Simulation summary

compound & symmetry & case & functional & remark & result \\
\hline
zirconium iridium silicide (ZrIr$_2$Si$_2$) & No. 139 & - & DFT-PBEsol & - & lowest q = 0 optical phonon frequency ν$_{opt}$ (minus sign if imaginary) 108.4 1/cm \\
Mg-Ta-Pt compound MgTaPt$_2$ & No. 25 & - & DFT-r2SCAN & - & average Bader charge of Mg 1.63 e; average Bader charge of Ta 1.39 e; average Bader charge of Pt -1.51 e \\
copper scandium oxide (Cu$_2$ScO$_4$) & No. 15 & T/K = 300 & DFT-r2SCAN & - & phonon thermal conductivity along the a axis 15 W/mK; b-direction phonon thermal conductivity k$_{ph}$ 11 W/mK; c-axis lattice thermal conductivity 15 W/mK \\
Ta-In compound Ta$_7$In & No. 65 & Hg$_\text{In}$, dopant: Hg, 25% & optPBE-vdW & - & electronic DOS in a window of about ±0.4 eV centered on the Fermi energy 0.845 states/eV per atom \\
amorphous Ge24Ga13S37.8Te25.2 & - & - & DFT-HSE06 & a learned potential made the glass & calculated bandgap without tail states 1.825 eV \\
Ac$_2$TiN$_3$H & No. 71 & - & DFT-HSE06 & - & calculated band-gap energy 0.86 eV \\
C$_6$H$_5$O$_2$N & No. 2 & - & r²SCAN+rVV10 & - & vibrational Helmholtz energy A$_{vib}$ at 50 K 201 meV/atom; vibrational Helmholtz energy A$_{vib}$ at 100 K 200 meV/atom; vibrational Helmholtz energy A$_{vib}$ at 200 K 194 meV/atom; vibrational Helmholtz energy A$_{vib}$ at 298 K 185 meV/atom; vibrational Helmholtz energy A$_{vib}$ at 600 K 140 meV/atom; vibrational Helmholtz energy A$_{vib}$ at 1000 K 42 meV/atom \\
Nb2Mn3Ir & P63/mmc & neutral Mn-on-Nb antisite, 36-atom cell, from the pure elements & MACE-MPA-0+D3(BJ) (machine-learned potential) & - & defect formation enthalpy ΔH$_f$ 1.05 eV \\
La2PdAu3Ge4 & P4mm & - & DFT-r2SCAN & - & absorption cross section per unit volume of a small sphere in water from 400 to 700 nm 16 μm²/μm³; absorption cross section per unit volume of a small sphere in water from 700 to 1350 nm 7.1 μm²/μm³ \\
scandium indium hafnium selenide (Sc$_3$In$_3$HfSe$_8$) & No. 166 & - & r²SCAN+rVV10 & - & K 38.9 GPa \\
Ba-Li-Bi compound BaLiBi & No. 194 & - & GW (G₀W₀@HSE06) & - & calculated band-gap energy 1.37 eV \\
TaO(PO4) & Pnma & - & DFT-r2SCAN & has imaginary modes; without LO-TO splitting & highest-frequency Γ mode without LO–TO splitting 1240 1/cm \\
C11H12FIN4O3 & P1 & at 1 GPa & MACE-MPA-0+D3(BJ) (machine-learned potential) & - & lowest q = 0 optical phonon frequency ν$_{opt}$ (minus sign if imaginary) 54.34 1/cm \\
Ca-Pt-In-Al compound Ca$_2$Pt$_5$InAl$_2$ & No. 127 & - & DFT-r2SCAN & - & per-atom electron population of the occupied Pt(5d) states 9.2; DOS-weighted average of E − E$_F$ over occupied Pt 5d states -3.66 eV; per-atom electron population of the occupied In(5s) states 1.2; DOS-weighted average of E − E$_F$ over occupied In 5s states -6.31 eV; per-atom electron population of the occupied In(5p) states 2.4; DOS-weighted average of E − E$_F$ over occupied In 5p states -3.51 eV \\
thallium indium oxide (Tl$_7$InO$_{12}$) & No. 148 & - & DFT-HSE06 & - & calculated band-gap energy 0.48 eV \\
La$_5$IrGe$_2$N & No. 36 & - & DFT-r2SCAN & - & total spin moment (SOC included) 0.58 μB per formula unit \\
potassium calcium tin sulfide (K$_2$CaSn$_2$S$_4$) & No. 12 & (100)-plane biaxial strain: +1.2% & DFT-PBEsol & - & lowest q = 0 optical phonon frequency ν$_{opt}$ (minus sign if imaginary) 39.85 1/cm \\
chromium vanadium molybdenum oxide (CrVMoO$_7$) & No. 2 & - & r²SCAN+U & - & magnetic moment 0.00 μB/atom \\
MoRhPt4 & C2/m & - & DFT-r2SCAN & - & unscreened plasma energy of the conduction electrons 4.57 eV; minimum unscreened plasma energy over polarizations 4.16 eV; LSPR quality factor −ε′/ε″ (λ = 633 nm) 0.31; opaque-surface solar absorptance α$_{sol}$ 27 %; light transmittance τ$_v$ of a 10 nm layer 9 %; hyperbolic spectral bandwidth Δ(ħω) 0.00 eV \\
zirconium lead boride (Zr$_2$PbB) & No. 166 & same cell size and shape as Zr$_2$GaB & HISS & - & calculated band-gap energy 0.00 eV \\
rubidium potassium nickel bromide (RbKNiBr$_4$) & No. 11 & - & r²SCAN+U+rVV10 & - & magnetic moment 0.00 μB/atom \\
C$_{12}$H$_{24}$Ba$_2$Cl$_2$N$_4$NiO$_{18}$ & No. 2 & - & r²SCAN+U+rVV10 & - & electric field gradient (EFG) V$_{zz}$ at barium nuclei 4.43 ×10²¹ V/m²; barium electric field gradient (EFG) asymmetry parameter 0.20; magnitude of C$_Q$(Ba) 25.3 MHz; frequency of the uppermost Ba NQR line 12.7 MHz; electric field gradient (EFG) V$_{zz}$ at nickel nuclei -3.92 ×10²¹ V/m²; nickel electric field gradient (EFG) asymmetry parameter 0.98 \\
α-quartz SiO2 & P3221 & Al on Si's site next to interstitial Na & PBE0 & - & E$_b$ (energy cost of separating the pair) for (Al$_\text{Si}$–Na$_\text{i}$)$^{+}$ formed from Al$_\text{Si}^{0}$ + Na$_\text{i}^{+}$ 0.35 eV; E$_b$ (energy cost of separating the pair) for (Al$_\text{Si}$–Na$_\text{i}$)$^{0}$ formed from Al$_\text{Si}^{-}$ + Na$_\text{i}^{+}$ 1.22 eV \\
Ba2Pt3ZnGa4 & P-4m2 & - & DFT-r2SCAN & - & E$_{form}$ -0.75 eV per atom \\
Ti-Co-Ni compound Ti$_2$CoNi & No. 123 & - & r²SCAN+SOC & - & orbital moment of Ti for c-axis magnetisation -0.005 Bohr magnetons; orbital moment of Co for c-axis magnetisation 0.041 Bohr magnetons; orbital moment of Ti for a-axis magnetisation -0.004 Bohr magnetons; orbital moment of Co for a-axis magnetisation 0.042 Bohr magnetons \\
sodium nickel gallium oxide (Na$_3$NiGa$_2$O$_6$) & No. 12 & - & r²SCAN+U & - & shortest Ni–O bond length 1.90 Å; shortest Ga–O bond length 1.97 Å; shortest Na–O bond length 2.31 Å \\
CaSn(BO$_3$)$_2$ & No. 148 & - & DFT-r2SCAN & - & separation between the self-trapped electron level and the bottom of the conduction band 2.30 eV; electron self-trapping energy 0.68 eV; energy gain from electron self-localization on a metal or metalloid atom 0.68 eV \\
Sr-Cu-Zn compound SrCu$_2$Zn$_5$ & No. 71 & - & DFT-r2SCAN & - & bulk modulus 65 GPa \\
Sr$_2$Mn$_2$OSe$_2$F$_2$ & No. 139 & - & DFT-r2SCAN & - & in-plane (ab) electron effective mass 0.85 m_0 \\
BaZr(AsO$_4$)$_2$ & No. 147 & - & DFT-r2SCAN & has imaginary modes; without LO-TO splitting & highest-frequency Γ mode without LO–TO splitting 961 1/cm \\
monoclinic K3Ba2US6 & C2/m & - & r²SCAN+rVV10 & - & largest spin magnetic moment in an atom-centered sphere 1.21 Bohr magnetons \\
CaY2Al9 & R-3m & neutral Y-on-Al antisite (site 2 of 3), 48-atom cell, from the pure elements & PET-OMAD-S (machine-learned potential) & - & defect formation enthalpy ΔH$_f$ -0.05 eV \\